First-principles data

According to PET-OMat-S (machine-learned potential), HgCd2SSe2 (Cm) has a unit cell volume of 346.9 Å³ and a number of formula units Z of 2.
According to r²SCAN, CaCo2B2 (Fddd) has a unit cell volume of 477.2 Å³ and a number of atoms in the cell of 40.
According to r²SCAN, La3B3N (P-1, #2) has a unit cell volume of 539.6 Å³ and a number of atoms in the cell of 28.
According to PBEsol, PtSi2 (Fm-3m, #225) has a unit cell volume (Z = 4) of 191.0 Å³ and a volume per atom of 15.92 Å³.
At the LDA level, orthorhombic GeS (Pnma) shows a unit cell volume of 151.6 Å³ and a number of atoms in the cell of 8.
According to r²SCAN+SOC, AgInSnTe4 (I-4, #82) has a unit cell volume (14 atoms) of 493.8 Å³.
At the r²SCAN level, LaIr2B2N (Fmmm, #69) shows a unit cell volume (Z = 4) of 307.2 Å³ and a volume per atom of 12.80 Å³.
At the r²SCAN+U level, A-site-ordered perovskite LaMn3Cr4O12 shows a unit cell volume (Z = 2) of 406.8 Å³ and a volume per atom of 10.17 Å³.
According to r²SCAN+rVV10, Tl2MgF4 (I4/mmm, #139) has a unit cell volume of 222.6 Å³ and a number of formula units Z of 2.
According to r²SCAN+D4, BiAsO2S (P2_1/c, #14) has a unit cell volume of 370.6 Å³, a number of formula units Z of 4 and a volume per atom of 18.53 Å³.
According to r²SCAN, Ca6Sn2NF (Fm-3m, #225) has a unit cell volume of 939.6 Å³, a number of formula units Z of 4 and a volume per atom of 23.49 Å³.
At the PET-OMat-S (machine-learned potential) level, FePt3Ni2 (Pmmm, #47) shows a unit cell volume (Z = 2) of 162.8 Å³.